When SrCuScSe$_3$ (strontium copper scandium selenide) (Cmcm) is calculated with r2SCAN+rVV10, the enthalpy of formation is -1.71 eV/atom.
When La$_{11}$In$_9$Al$_4$ intermetallic (Cmmm) is calculated with r²SCAN, the enthalpy of formation is -0.57 eV/atom.
When BaCaAlAu$_2$ intermetallic (I$\bar{4}$m2) (at the lattice parameters of BaCaMgAu$_2$) is calculated with GGA-PBEsol, the average DOS within approximately ±0.2 eV of the Fermi level is 0.642 states/eV per atom, the polarization-averaged intraband plasma energy is 3.666 eV, the intraband plasma frequency ω$_p$ (E ∥ ab) is 3.852 eV, the Drude plasma energy ħω_p along the c axis is 3.261 eV, the (ρλ)_avg over directions is 18.81 10⁻¹⁶ Ω m² and the in-plane ρ$_0$ × λ (⊥ c) is 16.42 10⁻¹⁶ Ω m².
We ran r2SCAN+rVV10 on C$_8$H$_{24}$AlGe$_2$P (P$\bar{1}$) and found that its principal EFG component V$_{zz}$ at the Al site is -5.75 ×10²¹ V/m², its η of the EFG at Al is 0.71, its Al NQCC (absolute value) is 20.4 MHz, its Al NQR frequency ν$_{NQR}$ (highest line) is 5.66 MHz, its principal EFG component V$_{zz}$ at the P site is -5.84 ×10²¹ V/m² and its η of the EFG at P is 0.74.
When NiGe (nickel germanide) (C2/m) (+1.5% biaxial strain in (001), no Poisson relaxation) is calculated with r2SCAN+rVV10, the average DOS within approximately ±0.2 eV of the Fermi level is 0.381 states/eV per atom, the strain energy E$_s$ is 6.230 meV atom⁻¹ and the average in-plane stress (tensile positive) is 4.986 GPa.
We ran r²SCAN on a random solid solution of Mo$_{0.75}$Nb$_{0.25}$Pt (Pmma) and found that its enthalpy of formation is -0.45 eV/atom.
We ran r²SCAN on Gd$_2$Fe$_2$I (gadolinium iron iodide) (P6$_3$/mmc) and found that its average interband contribution to Im(ε) in the 800–2500 nm range is 9.1.
When TaV$_2$Te$_6$ (tantalum vanadium telluride) (C2/m) is calculated with r2SCAN+rVV10, the bulk elastic modulus is 35 GPa.
When Sc2HfRh5B2 (P4/mbm) is calculated with r²SCAN, the absorption cross section per particle volume (C$_{abs}$/V) for a small sphere immersed in water, 400 to 700 nm is 14 μm²/μm³ and the absorption cross section per particle volume (C$_{abs}$/V) for a small sphere immersed in water, 700 to 1350 nm is 5.4 μm²/μm³.
When La$_2$NiP$_2$ (lanthanum nickel phosphide) (I4/mmm) (+3% biaxial strain in (100), no Poisson relaxation) is calculated with HSE06, the calculated VBM–CBM gap is 0.00 eV.
We ran DD-RSH-CAM on Cl substituting for O (Cl$_{\mathrm{O}}$) in wollastonite (calcium metasilicate) (P$\bar{1}$) (Wyck. 2i, x/a = 0.24, y/b = 0.63, z/c = 0.52) (remark: further charges may be stable) and found that its E(-/+) - E$_{VBM}$ is 6.75 eV and its E$_{CBM}$ - E(-/+) is 2.30 eV.
When N on S's site in KLaS2 (R-3m) is calculated with r2SCAN+rVV10 with HSE06 band edges, the emission linewidth at 300 K for electron capture by the 0 charge state is 0.44 eV.
We ran r2SCAN shifted to the HSE06 gap+SOC on Ba$_2$HOAt (C2/m) and found that its optical absorption edge at 1 μm⁻¹ (direct transitions only) is 3.85 eV, its calculated optical absorption onset relative to E$_g$ is 0.05 eV, its optical absorption edge at 10 μm⁻¹ (direct transitions only) is 4.25 eV, its absorption coefficient at 589 nm from direct transitions is 0.00 per μm and its η$_{max}$ of an ideal 0.5 μm thick solar cell (direct transitions only) is 0.2 %.
We ran r²SCAN on LaScGe$_3$ (lanthanum scandium germanide) (P6$_3$/mmc) and found that its absorption cross section per particle volume (C$_{abs}$/V) for a small sphere immersed in water, 400 to 700 nm is 13 μm²/μm³ and its absorption cross section per particle volume (C$_{abs}$/V) for a small sphere immersed in water, 700 to 1350 nm is 4.9 μm²/μm³.
We ran r2SCAN+SOC on La$_4$Cd$_3$Ga intermetallic (R$\bar{3}$m) and found that its average DOS within approximately ±0.2 eV of the Fermi level is 1.228 states/eV per atom.
We ran DD-PBE0 on Cs$_2$SrCdCl$_6$ (cesium strontium cadmium chloride) (Fm$\bar{3}$m) and found that its calculated direct band gap is 7.431 eV.
When VH4O2Cl2 (C2/m) is calculated with RS-DDH (remark: not the ground state), the highest spin magnetic moment among all atomic sites is 2.675 Bohr magnetons.
When Sr$_6$ScGaB$_6$O$_{18}$ (R$\bar{3}$) is calculated with r²SCAN, the E$_{CBM}$ − E$_{level}$ for an electron self-trapped on boron is 0.00 eV.
We ran r2SCAN shifted to the HSE06 gap on K2(OH)Br (P21/m) and found that its refractive index in the long-wavelength limit is 1.56, its high-frequency dielectric constant is 2.44, its index of refraction at 589 nm is 1.58, its Δn(λ → ∞) is 0.010, its birefringence Δn at 589 nm is 0.009 and its V-number is 43.
We ran r²SCAN on Cu13Ge3WS16 (P-43n) and found that its R at λ = 450 nm is 26 %, its R at λ = 550 nm is 36 %, its R at λ = 633 nm is 32 % and its R at λ = 650 nm is 32 %.
We ran r²SCAN on YTiNbO$_6$ (yttrium titanium niobium oxide) (P2$_1$/c) and found that its calculated VBM–CBM gap is 3.77 eV.
When C2H3CuN4 (P21/c) is calculated with r2SCAN+rVV10, the average Bader volume per Cu atom is 15.5 Å^3, the average Bader volume per C atom is 6.1 Å^3, the average Bader volume per N atom is 12.5 Å^3 and the average Bader volume per H atom is 4.2 Å^3.
We ran SCAN+rVV10 on RhK$_2$O$_2$F (P$\bar{3}$m1) (remark: doubtful) and found that its CBM effective mass is 3.34 m0.
We ran r²SCAN on BaBOF3 (P21/c) and found that its rms atomic displacement of barium per Cartesian direction at 298 K is 0.096 Å, its rms atomic displacement of boron per Cartesian direction at 298 K is 0.089 Å, its rms atomic displacement of oxygen per Cartesian direction at 298 K is 0.098 Å and its rms atomic displacement of fluorine per Cartesian direction at 298 K is 0.119 Å.
We ran r2SCAN+rVV10 on Fr4HgBi2 (R-3m) and found that its shortest Hg–Bi bond length is 2.75 Å, its shortest Fr–Bi bond length is 3.89 Å and its shortest Fr–Hg bond length is 4.02 Å.
We ran GGA-PBEsol on YVN2 (P63/mmc) and found that its bulk elastic modulus is 234 GPa.
When TaW$_2$Ru intermetallic (Pm) is calculated with GGA-PBEsol, the volume is 15.6 A^3/atom.
We ran HSE06 on Mg$_3$BN$_3$ (magnesium boron nitride) (P4/mmm) and found that its enthalpy of formation is -0.85 eV/atom.
When the (101) surface of LiZn(SO4)F (Pnma) (ending in O (out of SOF) over 2 O, ZnO, S2O (out of S2O2) and ZnO, from the bulk band edges) is calculated with HSE06, the surface electron affinity (EA) is 3.03 eV.
We ran LDA on Co$_2$SiGe$_2$ (P$\bar{3}$m1) and found that its average DOS within approximately ±0.2 eV of the Fermi level is 0.475 states/eV per atom.
We ran HSE06 on Ba$_3$GeS$_5$ (I4/mcm) and found that its calculated VBM–CBM gap is 2.74 eV. Measurements on Ba3GeS5 (orthorhombic, Pnma) find a band gap of 3.0 eV (single crystal).
We ran r²SCAN on Er2CrS4 (Pca21) and found that its total moment (4f moments not included) is 0.00 μB per formula unit.